Calculated properties

## monoclinic hafnium oxide, Sr_{Hf}-Sc_{Hf} associate
DFT-HSE06 results
remark: the host may rearrange around Sc_Hf–Sr_Hf(0); shallow levels aren't counted
most positive stable charge state: 0 e

## baddeleyite (zirconia), H_{i}-Sr_{Zr} associate
DFT-HSE06 results
remark: the host may rearrange around Sr_Zr–H_i(+2); a lower state of Sr_Zr–H_i(+2) may be missing; shallow levels aren't counted
most positive stable charge state: 2 e

## bixbyite yttrium oxide, H_{i}-Ge_{Y} associate
DFT-HSE06 results
remark: shallow levels aren't counted
most positive stable charge state: 2 e

## A-lanthanum oxide, V_{La}-Ge_{La} associate
DFT-HSE06 results
remark: the host may rearrange around Ge_La–v_La(+1); Ge_La–v_La can rearrange into a lower defect; shallow levels aren't counted
most positive stable charge state: 1 e

## c-indium oxide, F_{i}-Sn_{In} associate
DFT-HSE06 results
remark: Sn_In–F_i(+1) is lower with its parts further apart; shallow levels aren't counted
most positive stable charge state: 1 e

## cubic diamond (carbon), V_{C}-O_{C} associate
DFT-HSE06 results
remark: shallow levels aren't counted
most positive stable charge state: 2 e
minimum stable defect charge q: -2 e

## silicon-I, F_{i}-As_{Si} associate
DFT-HSE06 results
remark: shallow levels aren't counted
most positive stable charge state: 2 e
minimum stable defect charge q: 0 e

## molybdenite (molybdenum disulfide) (P63/mmc, no. 194), H_{i}-Se_{S} associate
DFT-HSE06 results
remark: shallow levels aren't counted
most positive stable charge state: 1 e
minimum stable defect charge q: -1 e

## α-alumina (R-3c, no. 167), O_{i}-Y_{Al} associate
DFT-HSE06 results
remark: shallow levels aren't counted
most positive stable charge state: 2 e

## B4 zinc oxide, V_{Zn}-Ag_{Zn} associate
DFT-HSE06 results
remark: shallow levels aren't counted
most positive stable charge state: 1 e
minimum stable defect charge q: -3 e

## wurtzite GaN (P63mc), C on Ga's site next to Sc on Ga's site
DFT-HSE06 results
remark: shallow levels aren't counted
most positive stable charge state: 2 e
minimum stable defect charge q: 0 e